First-principles data

[r²SCAN+U] NaBa2CeF8 (space group I-4m2, tetragonal): magnetisation = 0.055 T
[r²SCAN] Fr2TlLuF6 (space group Fm-3m, cubic): mean Bader basin volume (Fr) = 40.9 Å³, mean Bader basin volume (Tl) = 27.6 Å³, mean Bader basin volume (Lu) = 11.6 Å³, mean Bader basin volume (F) = 17.0 Å³
[r²SCAN+rVV10] SrAgSbTe3 (space group P2_1/m, monoclinic): bulk modulus = 37 GPa
[PBEsol+D3(BJ)] ordered BeS0.5Se0.5 (space group P-4m2, tetragonal), +1.6% uniaxial strain along [110]: volume = 15.2 Å³/atom
[r²SCAN+rVV10] (SiO2)0.936(Al2O3)0.064 glass (remark: a learned potential made the glass; the cells have voids): mean Born charge (Al) = 2.58 e, mean Born charge (O) = -1.61 e, mean Born charge (Si) = 3.20 e
[r²SCAN] Hf3SiO8 (space group P-43m, cubic): vibrational free energy (50 K) = 78 meV/atom, vibrational free energy (100 K) = 77 meV/atom, vibrational free energy (200 K) = 69 meV/atom, vibrational free energy (298 K) = 55 meV/atom, vibrational free energy (600 K) = -21 meV/atom, vibrational free energy (1000 K) = -177 meV/atom
[r²SCAN+rVV10] K2VAs2 (space group Ibam, orthorhombic): volume = 29.4 Å³/atom
[r²SCAN] LaYGa2 (space group Amm2): volume = 26.2 Å³/atom